DFT results

Compound & Space group & Case & Theory & Result \\
\hline
LiAlAs2O7 & C2, No. 5 & - & r²SCAN & static dielectric constant 10.3 \\
Zr2Nb2CN & P4mm & neutral C-on-N antisite, 24-atom cell & BEEF-vdW & density of states within about 0.4 eV of the Fermi level 0.716 states/eV per atom \\
CsSbO3 & R-3, No. 148 & - & HSE & magnetic moment 0.00 μB/atom \\
CdHg2Zn2Se5 & R3m, No. 160 & - & SevenNet-0 (machine-learned potential) & bulk modulus 46 GPa \\
ZrVO4 & C2/m, No. 12 & T = 600 K & r²SCAN+U & lattice thermal conductivity (a) 3.2 W/(m K); lattice thermal conductivity (b) 3.7 W/(m K); lattice thermal conductivity (c) 2.7 W/(m K) \\
Al3MoO6 & R-3, No. 148 & - & r²SCAN & formation energy -2.93 eV/atom \\
NbRu4Al3 & Cmmm, No. 65 & - & HSE & density of states within about 0.2 eV of the Fermi level 0.243 states/eV per atom \\
La2Cu5Ga3 & Ibam, No. 72 & - & r²SCAN & states at the Fermi level 0.72 per eV per atom \\